First-principles data

With DFT (LDA), we obtain for LiBi4Nb3O14 (space group C2/c) a mean electron mass of 1.14 electron masses.
With DFT-r2SCAN, we obtain for Li2MgF4 (space group P4122, No. 91) a hole self-trapping energy of 2.16 eV, a depth of the self-trapped hole's level of 5.31 eV and a hole hopping barrier of 0.134 eV.
Calculations on BaNi5 (space group P6/mmm, No. 191) with DFT-r2SCAN yield a net moment of 0.41 μB per atom.
With DFT-r2SCAN, we obtain for LaZn3Ge (space group Cmcm) a resistivity rise at 300 K of 0.35 % per K, a resistivity at 77 K of 4.0 μΩ cm, a resistivity of 8nm wire along best of three axes at 300 K of 36 μΩ cm, a current weighted mean free path at 300 K of 8.8 nm, a Drude lifetime at 300 K of 11 fs and an electronic thermal conductivity by Wiedemann Franz at 300 K of 35 W/(m K).
With DFT-r2SCAN, we obtain for Ni2GaAs (space group P21/c, No. 14) an electrons per atom (filled shells, As 4s) of 1.7, a band centre from the Fermi level (filled shells, As 4s) of -11.97 eV, an electrons per atom (filled shells, As 4p) of 3.6 and a band centre from the Fermi level (filled shells, As 4p) of -4.72 eV.
Calculations on Ba2HOAt (space group C2/m, No. 12) with r2SCAN+rVV10 shifted to the HSE06 gap yield a refractive index at 589 nm (at 16° from a) of 2.04, a refractive index at 589 nm (at 45° from c) of 2.07 and a refractive index at 589 nm (along b) of 2.08.
With r2SCAN+D4, we obtain for AgHgBr3(010) surface (space group P21/m, No. 11) a surface energy of 0.13 J/m².
With r2SCAN+rVV10, we obtain for C16H11NOS (space group Cc) a quadrupole coupling size (N) of 4.53 MHz, a highest NQR line (N) of 3.43 MHz, a field gradient Vzz (S) of -21.2 ×10²¹ V/m², a field gradient's asymmetry (S) of 0.92, a quadrupole coupling size (S) of 35.5 MHz and a highest NQR line (S) of 20.1 MHz.